With r2SCAN+rVV10, we obtain for USb2O6 [C2/m] (calculated at 300 K) a wavenumber below which modes carry 50% of the heat in a polycrystal with 100 nm grains of 70 cm⁻¹ and a wavenumber below which modes carry 90% of the heat in a polycrystal with 100 nm grains of 341 cm⁻¹. With r2SCAN meta-GGA, we obtain for Ag2Cu2O3 [I41/amd] (at 600 K) a wavenumber below which modes carry 50% of the heat in a polycrystal with 100 nm grains of 115 cm⁻¹ and a wavenumber below which modes carry 90% of the heat in a polycrystal with 100 nm grains of 286 cm⁻¹. Calculations on Ba2YF7 [P2_1/c] (calculated at 300 K) with r2SCAN meta-GGA yield a wavenumber below which modes carry 50% of the heat in a polycrystal with 100 nm grains of 42 cm⁻¹ and a wavenumber below which modes carry 90% of the heat in a polycrystal with 100 nm grains of 146 cm⁻¹. Calculations on SnSe2 [I-42d] (calculated at 600 K) with r2SCAN+rVV10 yield a wavenumber below which modes carry 50% of the heat in a polycrystal with 100 nm grains of 30 cm⁻¹ and a wavenumber below which modes carry 90% of the heat in a polycrystal with 100 nm grains of 91 cm⁻¹. With r2SCAN meta-GGA, we obtain for SrSnTeO6 [P312] (calculated at 300 K) a wavenumber below which modes carry 50% of the heat in a polycrystal with 100 nm grains of 79 cm⁻¹ and a wavenumber below which modes carry 90% of the heat in a polycrystal with 100 nm grains of 209 cm⁻¹. Calculations on Na2Mn3Cl8 [R-3m] (calculated at 300 K) with r2SCAN+U yield a wavenumber below which modes carry 50% of the heat in a polycrystal with 100 nm grains of 46 cm⁻¹ and a wavenumber below which modes carry 90% of the heat in a polycrystal with 100 nm grains of 140 cm⁻¹. Calculations on NiCoFeO4 [Imma] (calculated at 300 K) with r2SCAN+U yield a wavenumber below which modes carry 50% of the heat in a polycrystal with 100 nm grains of 128 cm⁻¹ and a wavenumber below which modes carry 90% of the heat in a polycrystal with 100 nm grains of 311 cm⁻¹. With r2SCAN+U, we obtain for ilmenite-type MnSnO3 (calculated at 300 K) a wavenumber below which modes carry 50% of the heat in a polycrystal with 100 nm grains of 83 cm⁻¹ and a wavenumber below which modes carry 90% of the heat in a polycrystal with 100 nm grains of 212 cm⁻¹. Calculations on BaSrSiO4 [P212121] (at 600 K) with r2SCAN meta-GGA yield a wavenumber below which modes carry 50% of the heat in a polycrystal with 100 nm grains of 55 cm⁻¹ and a wavenumber below which modes carry 90% of the heat in a polycrystal with 100 nm grains of 249 cm⁻¹. With r2SCAN+rVV10, we obtain for TlV3O6(SeO3)2 [P6_3] (calculated at 300 K) a wavenumber below which modes carry 50% of the heat in a polycrystal with 100 nm grains of 120 cm⁻¹ and a wavenumber below which modes carry 90% of the heat in a polycrystal with 100 nm grains of 312 cm⁻¹. Calculations on CaSc2O4 [Fd-3m] (calculated at 300 K) with r2SCAN meta-GGA yield a wavenumber below which modes carry 50% of the heat in a polycrystal with 100 nm grains of 106 cm⁻¹ and a wavenumber below which modes carry 90% of the heat in a polycrystal with 100 nm grains of 301 cm⁻¹. With r2SCAN meta-GGA, we obtain for YSGG (Y3Sc2Ga3O12) (calculated at 600 K) a wavenumber below which modes carry 50% of the heat in a polycrystal with 100 nm grains of 63 cm⁻¹ and a wavenumber below which modes carry 90% of the heat in a polycrystal with 100 nm grains of 199 cm⁻¹. Calculations on Ca3PtO6 [R-3] (calculated at 600 K) with r2SCAN meta-GGA yield a wavenumber below which modes carry 50% of the heat in a polycrystal with 100 nm grains of 62 cm⁻¹ and a wavenumber below which modes carry 90% of the heat in a polycrystal with 100 nm grains of 182 cm⁻¹. Calculations on Gd2ZrO5 [Cmcm] (calculated at 300 K) with r2SCAN meta-GGA yield a wavenumber below which modes carry 50% of the heat in a polycrystal with 100 nm grains of 77 cm⁻¹ and a wavenumber below which modes carry 90% of the heat in a polycrystal with 100 nm grains of 237 cm⁻¹. With r2SCAN+U, we obtain for BaCoV2O8 [P-3] (calculated at 600 K) a wavenumber below which modes carry 50% of the heat in a polycrystal with 100 nm grains of 83 cm⁻¹ and a wavenumber below which modes carry 90% of the heat in a polycrystal with 100 nm grains of 444 cm⁻¹. With r2SCAN meta-GGA, we obtain for La3CuSiS7 [P6_3] (calculated at 300 K) a wavenumber below which modes carry 50% of the heat in a polycrystal with 100 nm grains of 46 cm⁻¹ and a wavenumber below which modes carry 90% of the heat in a polycrystal with 100 nm grains of 121 cm⁻¹.